Computed values

Rb2CuAgZn2Se4 [C2/m], -0.8% [100] uniaxial strain by DFT-LDA -> theoretical smallest direct gap 1.503 eV
BaCaTi2O6 [Pmm2], (100) biaxial strain, ε = -2.4% by PBEsol+U -> theoretical smallest direct gap 2.381 eV
Mg4CdSnS6 [P2/m] by DFT (PBEsol) -> theoretical smallest direct gap 1.993 eV
NaSrSnNbO6 [F-43m] by DD-PBE0 -> theoretical smallest direct gap 5.586 eV